Within r²SCAN, monoclinic Fe1 Nb4 Ru5 [#12] is found to have a unit cell volume of 304.2 Å³ and a number of atoms in the cell of 20.
Within HSE, cubic Hg1 Ni1 [#221] is found to have a unit cell volume (2 atoms) of 30.14 Å³.
tetragonal As2 In4 P1 Sb1 [#82] was studied in HSE, where its unit cell volume equals 468.3 Å³ and its number of atoms in the cell equals 16.
tetragonal Ag1 Ga1 Hg2 Te4 [#121] was studied in SG4, where its unit cell volume (Z = 2) equals 513.2 Å³.
Within PBE+D3(BJ), orthorhombic Hg2 Se1 Te1 [#26] is found to have a unit cell volume of 261.8 Å³ and a number of atoms in the cell of 8.
Zn2GeSiN4 [I-4] was studied in r²SCAN, where its unit cell volume (16 atoms) equals 172.5 Å³.
Within GGA-PBEsol, tetragonal Ge3 Ni1 Sr1 [#107] is found to have a unit cell volume (10 atoms) of 185.8 Å³.
Within HSE, tetragonal Ca1 Ir1 Pt1 Si2 [#119] is found to have a unit cell volume of 166.4 Å³, a number of atoms in the cell of 10 and a volume per atom of 16.64 Å³.
Within GGA-PBEsol, orthorhombic Ag1 Cu2 Pt1 [#25] is found to have a unit cell volume of 109.9 Å³ and a number of formula units Z of 2.
tetragonal dicalcium manganate (Ca₂MnO₄) [#139] was studied in MACE-MPA-0 (machine-learned potential) (remark: not the ground state), where its unit cell volume (Z = 2) equals 168.8 Å³.
Within GGA-PBEsol, bcc ruthenium metal is found to have a unit cell volume of 27.49 Å³ and a number of atoms in the cell of 2.
Within vdW-DF3-opt2, orthorhombic As1 Ga2 In1 N2 [#44] is found to have a unit cell volume of 194.1 Å³ and a number of atoms in the cell of 12.
AlN [Fm-3m] was studied in RPBE, where its unit cell volume (8 atoms) equals 68.18 Å³.
rhombohedral Al2 Li3 Mn1 Nb1 O7 [#160] was studied in r2SCAN+U, where its unit cell volume (hexagonal axes) equals 378.8 Å³, its number of formula units Z equals 3 and its volume per atom equals 9.020 Å³.
hexagonal Bi2 La6 Zn1 [#189] was studied in GGA-PBEsol, where its unit cell volume equals 282.9 Å³ and its number of atoms in the cell equals 9.
LaSeH [P-6m2] was studied in SCAN, where its unit cell volume (Z = 1) equals 59.71 Å³ and its volume per atom equals 19.90 Å³.
Within PET-MAD-S 1.6 (machine-learned potential), orthorhombic Sn1 Y1 [#63] is found to have a unit cell volume (8 atoms) of 221.3 Å³.
orthorhombic Al1 As5 Ga2 In2 [#44] was studied in GGA-PBEsol, where its unit cell volume equals 497.0 Å³ and its number of atoms in the cell equals 20.
Sc3In2AlN6 [P3m1] was studied in GGA-PBE, where its unit cell volume (Z = 1) equals 172.7 Å³.
RbMgP [P4/nmm] was studied in rSCAN, where its unit cell volume (6 atoms) equals 160.1 Å³ and its volume per atom equals 26.68 Å³.
Within r²SCAN, hexagonal Al3 Cu12 Sn1 [#187] is found to have a unit cell volume (16 atoms) of 201.4 Å³.
Within GGA-PBEsol, tetragonal Cs1 I6 K1 Sn2 [#123] is found to have a unit cell volume (10 atoms) of 464.9 Å³.
Within SevenNet-0 (machine-learned potential), orthorhombic Ag2 Ge1 Hg1 Se4 [#31] is found to have a unit cell volume of 442.5 Å³, a number of atoms in the cell of 16 and a volume per atom of 27.65 Å³.
orthorhombic Mg1 Ti2 [#63] was studied in HISS+SOC, where its unit cell volume equals 218.1 Å³ and its number of atoms in the cell equals 12.
N [P63/mmc] was studied in PET-OMAD-S+D3(BJ) (machine-learned potential) (remark: doubtful: it relaxed to a cell whose proportions differ from the given one's by over 8%), where its unit cell volume equals 98.40 Å³ and its number of atoms in the cell equals 4.
Within PET-OMAD-S (machine-learned potential), trigonal Bi2 Hf3 Nb1 P2 [#156] is found to have a unit cell volume of 162.4 Å³, a number of formula units Z of 1 and a volume per atom of 20.31 Å³.
Within r²SCAN, tetragonal Pt2 Sn1 U2 [#136] is found to have a unit cell volume of 451.2 Å³ and a number of atoms in the cell of 20.
Within r²SCAN, orthorhombic Cu1 Mg4 Se5 [#71] is found to have a unit cell volume of 394.7 Å³, a number of atoms in the cell of 20 and a volume per atom of 19.74 Å³.
Within r²SCAN, cubic Cr1 O6 Sn1 Sr2 [#225] is found to have a unit cell volume of 492.7 Å³ and a number of atoms in the cell of 40.
Within GGA-PBEsol, tetragonal Ge3 Si1 [#115] is found to have a unit cell volume of 88.71 Å³ and a number of formula units Z of 1.
Within PBE+D3(BJ), Li5PH2 [P4/mmm] is found to have a unit cell volume (8 atoms) of 100.1 Å³.
rhombohedral Ga1 In1 O6 Sc2 [#146] was studied in DFT-LDA, where its unit cell volume (hexagonal axes) equals 334.4 Å³ and its number of formula units Z equals 3.